Calculated properties

Q: What does PBEsol give for GaAl2Lu2N5 (R-3m)?
A: The cell volume V (hexagonal axes) is 313.9 Å³ and the number of atoms in the cell is 30.

Q: What does PBEsol give for PtTa (P4/mmm)?
A: The unit-cell volume (2 atoms) is 31.75 Å³.

Task: estimate the GFN1-xTB (tight binding) result for Co3PtSi4 (R3).
Answer: cell volume (hexagonal axes, 24 atoms) 301.8 Å³

Task: estimate the SevenNet-0 (machine-learned potential) result for IrPt8 (I4/mmm).
Answer: volume of the conventional unit cell 281.3 Å³ and number of atoms in the cell 18

Task: estimate the PET-OMat-S (machine-learned potential) result for monoclinic zirconium oxide (P21/c).
Answer: cell volume V 144.4 Å³ and number of formula units Z 4

Task: estimate the PBEsol result for cesium iodate (CsIO3) (R3m).
Answer: cell volume V (hexagonal axes) 294.9 Å³ and number of formula units Z 3

Q: What does PBEsol give for Ti4Ta4W3 (C2/m)?
A: The unit cell volume is 364.3 Å³, the number of atoms in the cell is 22 and the volume per atom is 16.56 Å³.

Task: estimate the PBE result for SrMgSiS4 (Ama2).
Answer: volume of the unit cell 673.7 Å³ and number of formula units Z 4

Task: estimate the r²SCAN result for Ta2SiGe (Immm).
Answer: unit-cell volume 129.2 Å³ and number of atoms in the cell 8

Q: What does EAM (force field) give for AuPd2Zr (I4/mmm)?
A: The unit cell volume (Z = 2) is 142.3 Å³.

Task: estimate the HSE06 result for AgCuZnSiTe4 (I-4).
Answer: cell volume (Z = 2) 455.5 Å³ and volume per atom 28.47 Å³

Q: What does PBEsol give for Zn2Mg3S3Se2 (Cm)?
A: The volume of the unit cell is 448.6 Å³ and the number of formula units Z is 2.

Task: estimate the r²SCAN result for Mo2BC (Cmcm).
Answer: cell volume V 165.9 Å³, number of atoms in the cell 16 and volume per atom 10.37 Å³

Task: estimate the HSE06 result for Cs2SnBr2I2 (I4/mmm).
Answer: unit-cell volume (14 atoms) 665.1 Å³

Task: estimate the PBEsol result for RuMoSi (Pnma).
Answer: cell volume 165.3 Å³ and number of atoms in the cell 12

Task: estimate the PBE result for NbTi (Pm-3m).
Answer: cell volume 34.87 Å³ and number of atoms in the cell 2